Q: What does r2SCAN give for LaRu<sub>2</sub>Ga<sub>2</sub>H [P4/mmm, #123]?
A: The formation energy is -0.5 eV/atom.

Task: estimate the r2SCAN+rVV10 result for Rb5I4Br [Amm2].
Answer: formation energy -1.7 eV/atom

Task: estimate the PET-OMat-S (machine-learned potential) result for TaNbC [P3m1, #156].
Answer: V/N 14 A^3/atom

Q: What does r2SCAN+rVV10 give for KLi<sub>5</sub>Se<sub>3</sub> [Amm2, #38]?
A: The formation energy is -1.3 eV/atom.

Q: What does MACE-MPA-0+D3(BJ) (machine-learned potential) give for a 2D sheet of BiSb<sub>3</sub>Se<sub>6</sub> [Cm, #8] (2-layer)?
A: The cleavage energy E<sub>cl</sub> is 0.4 J m⁻².

Q: What does PBEsol, quasi-harmonic to first order give for Pr<sub>2</sub>MgAu<sub>4</sub>Hg<sub>2</sub> [R-3m, #166]?
A: The direction-averaged linear CTE at 300 K from PBEsol is 15.4 ppm/°C, the PBEsol mean coefficient of linear thermal expansion (CLTE) between 300 and 1000 K is 15.8 ppm/°C, the Grüneisen γ (PBEsol, 300 K) is 2.24 and the (∂P/∂T)_V at 300 K from PBEsol is 4.14 MPa/K.

Task: estimate the LDA result for half-Heusler ZrCoAs.
Answer: CBM effective mass 2.31 m0

Task: estimate the r2SCAN+U result for CoFe4Al3O12 [R3].
Answer: largest site-resolved magnetic moment 3.93 Bohr magnetons, magnetic polarization J 0.00 T and energetic preference for ferromagnetism over the lowest-lying alternative ordering -133 meV per magnetic atom